* MgZr4Ag in P4/mmm, No. 123: r²SCAN energy above hull 33 meV/atom, cohesive energy 4.59 eV/atom, states at Fermi level 0.78 per eV per atom, unenhanced Sommerfeld coefficient 11.04 mJ/(mol K²), density 6.17 g/cm³
* Ta4NiCo in I422, No. 97, +0.5% uniaxial strain along [001]: PBEsol+DMFT electronic heat capacity coefficient γ 14.796 mJ/(mol K²)